1. Ba<sub>2</sub>(C<sub>3</sub>O<sub>3</sub>N<sub>3</sub>)(OCN) (P-1): r2SCAN phonon free energy F<sub>ph</sub>(50 K) 114 meV per atom, phonon free energy F<sub>ph</sub>(100 K) 112 meV per atom, phonon free energy F<sub>ph</sub>(200 K) 101 meV per atom, phonon free energy F<sub>ph</sub>(298 K) 85 meV per atom, phonon free energy F<sub>ph</sub>(600 K) 6 meV per atom, phonon free energy F<sub>ph</sub>(1000 K) -146 meV per atom
2. B2 ZrRu: r2SCAN phonon free energy F<sub>ph</sub>(50 K) 32 meV per atom, phonon free energy F<sub>ph</sub>(100 K) 29 meV per atom, phonon free energy F<sub>ph</sub>(200 K) 13 meV per atom, phonon free energy F<sub>ph</sub>(298 K) -15 meV per atom, phonon free energy F<sub>ph</sub>(600 K) -141 meV per atom, phonon free energy F<sub>ph</sub>(1000 K) -369 meV per atom
3. Ba2CuO3 (Immm): r2SCAN phonon free energy F<sub>ph</sub>(50 K) 42 meV per atom, phonon free energy F<sub>ph</sub>(100 K) 39 meV per atom, phonon free energy F<sub>ph</sub>(200 K) 24 meV per atom, phonon free energy F<sub>ph</sub>(298 K) -1 meV per atom, phonon free energy F<sub>ph</sub>(600 K) -118 meV per atom, phonon free energy F<sub>ph</sub>(1000 K) -332 meV per atom
4. Th(HSO4)2(SO4) (P-1): r2SCAN phonon free energy F<sub>ph</sub>(50 K) 118 meV per atom, phonon free energy F<sub>ph</sub>(100 K) 116 meV per atom, phonon free energy F<sub>ph</sub>(200 K) 107 meV per atom, phonon free energy F<sub>ph</sub>(298 K) 93 meV per atom, phonon free energy F<sub>ph</sub>(600 K) 19 meV per atom, phonon free energy F<sub>ph</sub>(1000 K) -125 meV per atom
5. FeScF<sub>6</sub> (R-3): r2SCAN+U phonon free energy F<sub>ph</sub>(50 K) 53 meV per atom, phonon free energy F<sub>ph</sub>(100 K) 51 meV per atom, phonon free energy F<sub>ph</sub>(200 K) 40 meV per atom, phonon free energy F<sub>ph</sub>(298 K) 20 meV per atom, phonon free energy F<sub>ph</sub>(600 K) -81 meV per atom, phonon free energy F<sub>ph</sub>(1000 K) -271 meV per atom
6. BaSr<sub>3</sub>Sb<sub>2</sub>O (I4mm): r2SCAN+rVV10 phonon free energy F<sub>ph</sub>(50 K) 23 meV per atom, phonon free energy F<sub>ph</sub>(100 K) 17 meV per atom, phonon free energy F<sub>ph</sub>(200 K) -9 meV per atom, phonon free energy F<sub>ph</sub>(298 K) -46 meV per atom, phonon free energy F<sub>ph</sub>(600 K) -204 meV per atom, phonon free energy F<sub>ph</sub>(1000 K) -473 meV per atom
7. perovskite LuGaO<sub>3</sub>: r2SCAN phonon free energy F<sub>ph</sub>(50 K) 63 meV per atom, phonon free energy F<sub>ph</sub>(100 K) 62 meV per atom, phonon free energy F<sub>ph</sub>(200 K) 52 meV per atom, phonon free energy F<sub>ph</sub>(298 K) 36 meV per atom, phonon free energy F<sub>ph</sub>(600 K) -53 meV per atom, phonon free energy F<sub>ph</sub>(1000 K) -226 meV per atom
8. Ba2HfSe2S2 (I4/mmm): r2SCAN+rVV10 phonon free energy F<sub>ph</sub>(50 K) 24 meV per atom, phonon free energy F<sub>ph</sub>(100 K) 18 meV per atom, phonon free energy F<sub>ph</sub>(200 K) -7 meV per atom, phonon free energy F<sub>ph</sub>(298 K) -44 meV per atom, phonon free energy F<sub>ph</sub>(600 K) -201 meV per atom, phonon free energy F<sub>ph</sub>(1000 K) -468 meV per atom